Within DFT-r2SCAN, BaMg2Ag2 in I4/mmm is found to have an interband ε2 (0.5 eV) of 72, an interband ε2 (0.75 eV) of 61, an interband ε2 (1 eV) of 47, an interband ε2 (1.25 eV) of 26, an interband ε2 (1.5 eV) of 15 and an interband ε2 (2 eV) of 9.7.

TiTaAu in P4/nmm was studied in DFT-r2SCAN, where its interband ε2 (0.5 eV) equals 39, its interband ε2 (0.75 eV) equals 27, its interband ε2 (1 eV) equals 25, its interband ε2 (1.25 eV) equals 28, its interband ε2 (1.5 eV) equals 26 and its interband ε2 (2 eV) equals 28.

La2YIn in I4/mmm was studied in DFT-r2SCAN, where its interband ε2 (3 eV) equals 9.7 and its interband ε2 (5 eV) equals 6.2.

Within DFT-r2SCAN, Y5Ga2B8 in P4/mbm is found to have an interband ε2 (0.5 eV) of 54, an interband ε2 (0.75 eV) of 35, an interband ε2 (1 eV) of 25, an interband ε2 (1.25 eV) of 21, an interband ε2 (1.5 eV) of 17 and an interband ε2 (2 eV) of 17.

Within DFT-r2SCAN, Sr2NiCu3As4 in P-4m2 is found to have an interband ε2 (0.5 eV) of 78, an interband ε2 (0.75 eV) of 49, an interband ε2 (1 eV) of 17, an interband ε2 (1.25 eV) of 8.0, an interband ε2 (1.5 eV) of 7.9 and an interband ε2 (2 eV) of 4.6.

Within DFT-r2SCAN, La4Pd5Cu2 in P2/m is found to have an interband ε2 (0.5 eV) of 61, an interband ε2 (0.75 eV) of 40, an interband ε2 (1 eV) of 28, an interband ε2 (1.25 eV) of 20, an interband ε2 (1.5 eV) of 16 and an interband ε2 (2 eV) of 14.

YZrIr in P-62m was studied in DFT-r2SCAN, where its interband ε2 (3 eV) equals 14 and its interband ε2 (5 eV) equals 9.4.

Ba2Pd3PtSb4 in P-4m2 was studied in DFT-r2SCAN, where its interband ε2 (3 eV) equals 8.2 and its interband ε2 (5 eV) equals 7.7.

Zr4AuGaC2 in P-6m2 was studied in DFT-r2SCAN, where its interband ε2 (3 eV) equals 15 and its interband ε2 (5 eV) equals 9.3.

Within DFT-r2SCAN, Ba3Ir4Ge4 in I-43m is found to have an interband ε2 (3 eV) of 12 and an interband ε2 (5 eV) of 7.0.

BaAu2GaSn in P4/nmm was studied in DFT-r2SCAN, where its interband ε2 (3 eV) equals 7.3 and its interband ε2 (5 eV) equals 6.4.

SrPd9As2 in I41/amd was studied in DFT-r2SCAN, where its interband ε2 (3 eV) equals 10 and its interband ε2 (5 eV) equals 4.5.

Ba2CuAgP2 in P-6m2 was studied in r²SCAN+rVV10, where its interband ε2 (3 eV) equals 8.7 and its interband ε2 (5 eV) equals 6.1.

Within DFT-r2SCAN, Ag2Au6Sn in C2/m is found to have an interband ε2 (0.5 eV) of 99, an interband ε2 (0.75 eV) of 62, an interband ε2 (1 eV) of 40, an interband ε2 (1.25 eV) of 28, an interband ε2 (1.5 eV) of 21 and an interband ε2 (2 eV) of 12.

VW5Al2 in P-4m2 was studied in DFT-r2SCAN, where its interband ε2 (3 eV) equals 24 and its interband ε2 (5 eV) equals 16.

Within r²SCAN+rVV10, Y6SiTe3S2 in C2/m is found to have an interband ε2 (0.5 eV) of 32, an interband ε2 (0.75 eV) of 17, an interband ε2 (1 eV) of 5.6, an interband ε2 (1.25 eV) of 3.1, an interband ε2 (1.5 eV) of 5.9 and an interband ε2 (2 eV) of 8.6.

Within DFT-r2SCAN, Ca2PtZn7 in P-4m2 is found to have an interband ε2 (3 eV) of 4.5 and an interband ε2 (5 eV) of 5.2.

Within DFT-r2SCAN, MgAu8Zn2 in C2/m is found to have an interband ε2 (3 eV) of 7.5 and an interband ε2 (5 eV) of 4.4.

Zr5S2 in C2/c was studied in DFT-r2SCAN, where its interband ε2 (0.5 eV) equals 73, its interband ε2 (0.75 eV) equals 48, its interband ε2 (1 eV) equals 38, its interband ε2 (1.25 eV) equals 34, its interband ε2 (1.5 eV) equals 30 and its interband ε2 (2 eV) equals 25.

Within DFT-r2SCAN, La2Pt3Zn5 in Ibam is found to have an interband ε2 (0.5 eV) of 100, an interband ε2 (0.75 eV) of 63, an interband ε2 (1 eV) of 46, an interband ε2 (1.25 eV) of 31, an interband ε2 (1.5 eV) of 24 and an interband ε2 (2 eV) of 15.

Within DFT-r2SCAN, Cu5AuGe in Cmmm is found to have an interband ε2 (3 eV) of 9.7 and an interband ε2 (5 eV) of 5.6.

Within DFT-r2SCAN, Hf2InN in R-3m is found to have an interband ε2 (0.5 eV) of 27, an interband ε2 (0.75 eV) of 23, an interband ε2 (1 eV) of 27, an interband ε2 (1.25 eV) of 26, an interband ε2 (1.5 eV) of 25 and an interband ε2 (2 eV) of 24.

Within DFT-r2SCAN, Sr2AgAu4Ge3 in P-4m2 is found to have an interband ε2 (3 eV) of 8.2 and an interband ε2 (5 eV) of 5.9.

ScRh2Ga3 in Cmcm was studied in DFT-r2SCAN, where its interband ε2 (0.5 eV) equals 42, its interband ε2 (0.75 eV) equals 43, its interband ε2 (1 eV) equals 40, its interband ε2 (1.25 eV) equals 28, its interband ε2 (1.5 eV) equals 24 and its interband ε2 (2 eV) equals 14.